DFT results

O5 V2 [Cc, No. 9], point defect $\mathrm{N_{O}}$, 4a site (0.33, 0.5, 0.32), most favorable growth conditions for the defect
functional: r²SCAN with HSE06 band edges
remark: further charges may be stable
defect formation energy with E$_{F}$ halfway between the VBM and CBM: 3.46 eV

B2 Ca1 S4 [P2$_{1}$/c, No. 14]
functional: HSE06
theoretical band-gap energy: 3.88 eV

Sr3Al2Si2 [Immm]
functional: r²SCAN+SOC
remark: The undoped crystal's own electrons and holes change the coefficient by 10 μV/K or more up to 10²¹ per cm³ at 300 K, up to 10²¹ at 600 K and up to 10²¹ at 900 K, and the second set's often at heavier doping and lower temperature too. Those values, of which some even have their sign reversed, hang on the overlap, and on giving electrons and holes the same relaxation time. r2SCAN can close a real gap. HSE06 gives these bands no gap
intrinsic Seebeck coefficient at 300 K with DOS scattering: -10 μV K⁻¹
intrinsic Seebeck coefficient at 600 K with DOS scattering: -9 μV K⁻¹
intrinsic Seebeck coefficient at 900 K with DOS scattering: -6 μV K⁻¹

amorphous Ca68Zr20B7Mg5
functional: r2SCAN
remark: a learned potential made the glass; the alloy has partly unmixed
Kubo-Greenwood resistivity at 300 K: 117 μΩ cm

Ag1 Sb1 Se2 [I4$_{1}$/amd, No. 141]
functional: r2SCAN
centroid of the occupied Se 4p PDOS (E$_{F}$ = 0): -3.35 eV

In4 Pb1 S3 [I4/mmm, No. 139]
functional: PBEsol
formation energy: -0.30 eV/atom

Ag3 Al2 Mg1 [P4/mmm, No. 123]
functional: r2SCAN
interband contribution to ε$_{2}$ at 3 eV: 11
interband contribution to ε$_{2}$ at 5 eV: 2.0

Ge6 Nb1 V1 Zr1 [P2, No. 3]
functional: PET-OMat-S (machine-learned potential)
bulk elastic modulus: 130 GPa

Ba4PbBi2SnO12 [R3]
functional: r2SCAN
smallest eigenvalue of the plasma frequency tensor: 1.45 eV
ω$_{p}$,mid/ω$_{p}$,max (principal values): 1
solar absorptance of a flat surface: 77 %
T$_{vis}$ (daylight, 200 nm thick film): 8 %
Q$_{LSP}$ (−ε′/ε″) at 555 nm: 0.00
R(555 nm): 13 %

Mg4TaO5 [I4/m]
functional: PBEsol
lowest zone-center optical phonon frequency (negative if imaginary): 147.4 cm⁻¹

Sr2EuSbO6 [P21/c]
functional: r2SCAN
electric field gradient (EFG) V$_{zz}$ at strontium nuclei: -4.92 ×10²¹ V/m²
electric field gradient asymmetry η at the strontium nucleus: 0.15
magnitude of C$_{Q}$(Sr): 36.3 MHz
highest NQR transition frequency for Sr: 6.04 MHz
electric field gradient (EFG) V$_{zz}$ at antimony nuclei: 1.13 ×10²¹ V/m²
electric field gradient asymmetry η at the antimony nucleus: 0.98

Cr1 Ir1 Pt2 [P4/mmm, No. 123]
functional: r2SCAN
C$_{abs}$/V of a small sphere in water (400–700 nm): 9.2 μm²/μm³
C$_{abs}$/V of a small sphere in water (700–1350 nm): 3.7 μm²/μm³

Cu1 Hg2 In1 Se4 [I$\bar{4}$, No. 82], biaxially strained by +0.5% in the (001) plane
functional: r2SCAN
lowest zone-center optical phonon frequency (negative if imaginary): 28.14 cm⁻¹

Rh1 Sb2 [P2$_{1}$/c, No. 14], point defect $\mathrm{Te_{Sb}}$, site multiplicity 4, Wyckoff letter e, coordinates 0.35 0.64 0.13
functional: r²SCAN with HSE06 band edges
(1+/0) defect level above the top of the valence band: 0.11 eV
(1+/0) defect level below the bottom of the conduction band: 0.01 eV

TaRhSn [F-43m], electrons
functional: HSE06+SOC
thermopower S with 1e+18 carriers/cm³ at 600 K: -566 μV K⁻¹
thermopower S with 1e+19 carriers/cm³ at 600 K: -369 μV K⁻¹
thermopower S with 1e+20 carriers/cm³ at 600 K: -186 μV K⁻¹
thermopower S with 1e+21 carriers/cm³ at 600 K: -79 μV K⁻¹

Fe1 Nb6 Sn2 [P31m, No. 157], point defect $\mathrm{Cd_{Sn}}$, substituted fraction x = 1/6
functional: r²SCAN+SOC
electronic density of states near the Fermi level (within about 0.4 eV): 0.764 states/eV per atom

CuC$_{10}$N$_{2}$H$_{6}$I$_{4}$Br$_{2}$ [P$\bar{1}$, No. 2]
functional: r²SCAN+rVV10
N$_{v}$ at 300 K: 3.7e+20 cm⁻³
energy separation to the next valence band of the same spin: 0.19 eV
separation of the valence-band edges of the two spin channels: 0.21 eV

GaN covered by amorphous La$_{0.6}$Ta$_{0.4}$O$_{1.38}$N$_{0.35}$
functional: r²SCAN with hybrid band edges
remark: a learned potential made the glass; this method failed a lab check: barrier for electrons
conduction band lineup (La$_{0.6}$Ta$_{0.4}$O$_{1.38}$N$_{0.35}$ measured from GaN): 1.425 eV

Ir2 Nb1 Sr1 Ti1 [I$\bar{4}$m2, No. 119]
functional: r2SCAN
interband contribution to ε$_{2}$ at 3 eV: 12
interband contribution to ε$_{2}$ at 5 eV: 15

Al1 Ca2 Rh2 [Immm, No. 71]
functional: r2SCAN
Ca 3d partial density of states at the Fermi level per eV per Ca atom: 0.24
Rh 4d partial density of states at the Fermi level per eV per Rh atom: 0.36
Al 3p partial density of states at the Fermi level per eV per Al atom: 0.31

Ag1 P1 Se3 [C2/m, No. 12], p-type carriers
functional: r²SCAN+SOC
remark: The undoped crystal's own electrons and holes change the coefficient by 10 μV/K or more up to 10¹⁹ per cm³ at 900 K, and the second set's often at heavier doping and lower temperature too. Those values hang on the gap, and on giving electrons and holes the same relaxation time. r2SCAN usually makes a gap too narrow. HSE06 gives these bands a gap of 1.53 eV
thermopower S with 1e+18 carriers/cm³ at 900 K: 298 μV K⁻¹
thermopower S with 1e+19 carriers/cm³ at 900 K: 548 μV K⁻¹
thermopower S with 1e+20 carriers/cm³ at 900 K: 365 μV K⁻¹
thermopower S with 1e+21 carriers/cm³ at 900 K: 174 μV K⁻¹

Hf4Ru3Rh [Pmmm]
functional: r2SCAN
C$_{abs}$/V of a small sphere in water (400–700 nm): 12 μm²/μm³
C$_{abs}$/V of a small sphere in water (700–1350 nm): 6.1 μm²/μm³

Mn1 Pt5 Ti4 [Pmmm, No. 47]
functional: r2SCAN
unscreened plasma frequency: 4.64 eV
root-mean-square Fermi velocity: 4.58 ×10⁵ m/s
electrical resistivity times electron MFP: 11.4 ×10⁻¹⁶ Ω m²
ω$_{p}$,min: 2.95 eV
largest intraband plasma frequency: 5.91 eV
electrical resistivity times electron mean free path (ρ·λ) for transport along the best axis: 7.44 ×10⁻¹⁶ Ω m²

C$_{7}$H$_{14}$MnO$_{12}$ [P$\bar{1}$, No. 2]
functional: r²SCAN+U+rVV10
cell volume per atom: 8.8 A^3/atom